DFT results

r²SCAN+rVV10 run on orthorhombic Ba₂SbS₃ (space group #71) finished: barium 5p occupation number per atom = 6.0, Ba 5p-band center vs. EF (occupied states) = -13.08 eV, antimony 5s occupation number per atom = 1.9, Sb 5s-band center vs. EF (occupied states) = -8.44 eV, antimony 5p occupation number per atom = 2.8, sulfur 3p occupation number per atom = 5.1
DFT-r2SCAN run on orthorhombic CaLaPd₂Al₄ (space group #38) finished: lanthanum 5d occupation number per atom = 2.2, La 5d-band center vs. EF (occupied states) = -2.14 eV, lanthanum 4f occupation number per atom = 0.2, La 4f-band center vs. EF (occupied states) = -1.77 eV, palladium 4d occupation number per atom = 9.3, Pd 4d-band center vs. EF (occupied states) = -3.96 eV
DFT-r2SCAN run on tetragonal Ba₂Ag₃InGa₄ (space group #115) finished: barium 5p occupation number per atom = 6.0, Ba 5p-band center vs. EF (occupied states) = -13.51 eV, silver 4d occupation number per atom = 9.7, Ag 4d-band center vs. EF (occupied states) = -5.05 eV, indium 5s occupation number per atom = 1.1, In 5s-band center vs. EF (occupied states) = -5.77 eV
DFT-r2SCAN run on Pd3Au2Ge (space group Cmmm) finished: palladium 4d occupation number per atom = 9.4, Pd 4d-band center vs. EF (occupied states) = -3.05 eV, gold 5d occupation number per atom = 9.7, Au 5d-band center vs. EF (occupied states) = -4.20 eV, germanium 4s occupation number per atom = 1.4, Ge 4s-band center vs. EF (occupied states) = -9.50 eV
DFT-r2SCAN run on orthorhombic Ti₈MnGa₂ (space group #71) finished: titanium 3d occupation number per atom = 2.9, Ti 3d-band center vs. EF (occupied states) = -1.45 eV, manganese 3d occupation number per atom = 6.0, Mn 3d-band center vs. EF (occupied states) = -2.03 eV, gallium 4s occupation number per atom = 1.2, Ga 4s-band center vs. EF (occupied states) = -6.92 eV
r²SCAN+rVV10 run on monoclinic InNpI₆ (space group #5) finished: iodine 5p occupation number per atom = 5.2, VBM-referenced center of mass of the occupied I 5p partial DOS = -2.24 eV
DFT-r2SCAN run on Rh2Pt2Cu (space group C2/m) finished: rhodium 4d occupation number per atom = 8.2, Rh 4d-band center vs. EF (occupied states) = -2.80 eV, platinum 5d occupation number per atom = 8.9, Pt 5d-band center vs. EF (occupied states) = -3.72 eV, copper 3d occupation number per atom = 9.7, Cu 3d-band center vs. EF (occupied states) = -2.48 eV
DFT-r2SCAN run on BaAsF5 (space group Pbcm) finished: barium 5p occupation number per atom = 6.0, VBM-referenced center of mass of the occupied Ba 5p partial DOS = -9.97 eV, arsenic 4s occupation number per atom = 1.6, VBM-referenced center of mass of the occupied As 4s partial DOS = -6.54 eV, arsenic 4p occupation number per atom = 1.3, VBM-referenced center of mass of the occupied As 4p partial DOS = -4.30 eV
r²SCAN+rVV10 run on tetragonal ordered Rb₀.₂K₀.₈I₀.₈Br₀.₂ (space group #87) finished: rubidium 4p occupation number per atom = 6.0, VBM-referenced center of mass of the occupied Rb 4p partial DOS = -9.29 eV, potassium 3p occupation number per atom = 6.0, VBM-referenced center of mass of the occupied K 3p partial DOS = -12.21 eV, iodine 5p occupation number per atom = 5.7, VBM-referenced center of mass of the occupied I 5p partial DOS = -0.52 eV
DFT-r2SCAN run on MoRh4Ir (space group Cmmm) finished: molybdenum 4d occupation number per atom = 5.0, Mo 4d-band center vs. EF (occupied states) = -3.59 eV, rhodium 4d occupation number per atom = 8.2, Rh 4d-band center vs. EF (occupied states) = -3.08 eV, iridium 5d occupation number per atom = 7.8, Ir 5d-band center vs. EF (occupied states) = -3.89 eV
DFT-r2SCAN run on orthorhombic Mg₃Au₂Zn₂ (space group #65) finished: gold 5d occupation number per atom = 9.8, Au 5d-band center vs. EF (occupied states) = -5.05 eV, zinc 3d occupation number per atom = 10, Zn 3d-band center vs. EF (occupied states) = -7.87 eV
DFT-r2SCAN run on SrDy2Al2O7 (space group I4/mmm) finished: dysprosium 5d occupation number per atom = 1.2, VBM-referenced center of mass of the occupied Dy 5d partial DOS = -2.56 eV, aluminum 3p occupation number per atom = 0.7, VBM-referenced center of mass of the occupied Al 3p partial DOS = -3.89 eV, oxygen 2p occupation number per atom = 5.1, VBM-referenced center of mass of the occupied O 2p partial DOS = -2.16 eV
r²SCAN+rVV10 run on triclinic Li₂CeSnBr₈ (space group #2) finished: cerium 5d occupation number per atom = 2.0, cerium 4f occupation number per atom = 1.0, VBM-referenced center of mass of the occupied Ce 4f partial DOS = -1.50 eV, tin 5s occupation number per atom = 1.9, VBM-referenced center of mass of the occupied Sn 5s partial DOS = -4.89 eV, tin 5p occupation number per atom = 1.4
DFT-r2SCAN run on cubic LiTl₂ScF₆ (space group #225) finished: fluorine 2p occupation number per atom = 5.6, VBM-referenced center of mass of the occupied F 2p partial DOS = -2.80 eV
DFT-r2SCAN run on tetragonal Y₃Pd₁₂In (space group #123) finished: yttrium 4d occupation number per atom = 2.0, Y 4d-band center vs. EF (occupied states) = -2.74 eV, palladium 4d occupation number per atom = 9.4, Pd 4d-band center vs. EF (occupied states) = -2.50 eV, indium 5s occupation number per atom = 1.2, In 5s-band center vs. EF (occupied states) = -5.58 eV
r²SCAN+U run on monoclinic Zn₃Fe₂Al₄O₁₂ (space group #12) finished: zinc 3d occupation number per atom = 9.9, VBM-referenced center of mass of the occupied Zn 3d partial DOS = -4.52 eV, iron 3d occupation number per atom = 5.6, VBM-referenced center of mass of the occupied Fe 3d partial DOS = -5.80 eV, aluminum 3p occupation number per atom = 0.6, VBM-referenced center of mass of the occupied Al 3p partial DOS = -4.37 eV
DFT-r2SCAN run on orthorhombic MgSiAsP (space group #24) finished: silicon 3p occupation number per atom = 2.4, arsenic 4s occupation number per atom = 1.6, VBM-referenced center of mass of the occupied As 4s partial DOS = -10.39 eV, arsenic 4p occupation number per atom = 4.1, VBM-referenced center of mass of the occupied As 4p partial DOS = -2.21 eV, phosphorus 3p occupation number per atom = 4.2
DFT-r2SCAN run on cubic Ba₆Ni₂₅S₂₇ (space group #221) finished: barium 5p occupation number per atom = 6.0, Ba 5p-band center vs. EF (occupied states) = -13.45 eV, nickel 3d occupation number per atom = 8.7, Ni 3d-band center vs. EF (occupied states) = -2.21 eV, sulfur 3p occupation number per atom = 4.8, S 3p-band center vs. EF (occupied states) = -4.75 eV
r²SCAN+rVV10 run on orthorhombic C₃H₂N₆O₂ (space group #19) finished: carbon 2p occupation number per atom = 2.4, VBM-referenced center of mass of the occupied C 2p partial DOS = -4.26 eV, hydrogen 1s occupation number per atom = 0.6, VBM-referenced center of mass of the occupied H 1s partial DOS = -4.64 eV, oxygen 2p occupation number per atom = 4.3, VBM-referenced center of mass of the occupied O 2p partial DOS = -2.26 eV
DFT-r2SCAN run on hollandite KIr₄O₈ (space group #12) finished: potassium 3p occupation number per atom = 6.0, K 3p-band center vs. EF (occupied states) = -14.24 eV, iridium 5d occupation number per atom = 6.8, Ir 5d-band center vs. EF (occupied states) = -3.47 eV, oxygen 2p occupation number per atom = 4.9, O 2p-band center vs. EF (occupied states) = -5.57 eV
DFT-r2SCAN run on triclinic CaBi₂B₄O₁₀ (space group #2) finished: oxygen 2p occupation number per atom = 5.0, VBM-referenced center of mass of the occupied O 2p partial DOS = -3.15 eV
DFT-r2SCAN run on orthorhombic VRhGe (space group #62) finished: germanium 4p occupation number per atom = 3.0, Ge 4p-band center vs. EF (occupied states) = -3.83 eV
r²SCAN+rVV10 run on K2C6O4Br2·2H2O (space group P21/c) finished: potassium 3p occupation number per atom = 6.0, VBM-referenced center of mass of the occupied K 3p partial DOS = -12.44 eV, hydrogen 1s occupation number per atom = 0.4, VBM-referenced center of mass of the occupied H 1s partial DOS = -7.71 eV, carbon 2p occupation number per atom = 2.2, VBM-referenced center of mass of the occupied C 2p partial DOS = -5.73 eV
DFT-r2SCAN run on tetragonal SrZn₂GaSi (space group #107) finished: zinc 3d occupation number per atom = 10, Zn 3d-band center vs. EF (occupied states) = -7.64 eV, gallium 4s occupation number per atom = 1.4, Ga 4s-band center vs. EF (occupied states) = -6.73 eV, gallium 4p occupation number per atom = 3.2, Ga 4p-band center vs. EF (occupied states) = -2.69 eV